According to PBEsol, Li7Zn in #225 has a volume of the unit cell of 563.9 Å³ and a number of formula units Z of 4. According to r2SCAN, Zr2Ni3CuGa2 in #156 has a unit cell volume (Z = 1) of 116.6 Å³.